- Li₂Co(10-11) slab [R-3m, No. 166]: r2SCAN meta-GGA surface energy 0.43 J/m²
- FrBiMgTe3 [P21/m]: r2SCAN+rVV10 field gradient Vzz (Mg) -0.48 ×10²¹ V/m², field gradient's asymmetry (Mg) 0.96, quadrupole coupling size (Mg) 2.29 MHz, highest NQR line (Mg) 0.609 MHz